Simulation summary

Ti2MnIn (space group P4/mmm)
functional: LDA
volume of the conventional unit cell (Z = 1): 60.23 Å³

HfNbCS (space group P-6m2)
functional: mBEEF
cell volume V (8 atoms): 112.0 Å³
volume per atom: 14.01 Å³

Ta3C (space group Cmmm)
functional: r2SCAN
conventional cell volume (Z = 2): 121.4 Å³
volume per atom: 15.17 Å³

MnOsPtGa (space group R3m)
functional: PBE
cell volume (hexagonal axes, 12 atoms): 171.9 Å³

SnNi2Se3 (space group P-3m1)
functional: MACE-MPA-0 (machine-learned potential)
cell volume V (12 atoms): 233.2 Å³
volume per atom: 19.44 Å³

GaInN2 (space group P3m1)
functional: PBEsol
unit cell volume: 53.59 Å³
number of formula units Z: 1

CoPdSi2 (space group P21)
functional: PET-OMat-S (machine-learned potential)
cell volume: 100.7 Å³
number of formula units Z: 2

Co3Ni2Ir4 (space group C2/m)
functional: r2SCAN
unit cell volume (18 atoms): 226.1 Å³

Pb3SnSe4 (space group C2/m)
functional: r2SCAN
volume of the conventional unit cell (16 atoms): 463.2 Å³

InAlTe3 (space group P63/mmc)
functional: PET-OMat-S (machine-learned potential)
cell volume V (10 atoms): 324.8 Å³
volume per atom: 32.48 Å³

CoInF7 (space group Pnma)
functional: r²SCAN+U+rVV10
volume of the conventional unit cell: 463.0 Å³
number of formula units Z: 4
volume per atom: 12.86 Å³

HfScPdAu3 (space group Imm2)
functional: HISS
unit cell volume: 428.5 Å³
number of formula units Z: 4
volume per atom: 17.86 Å³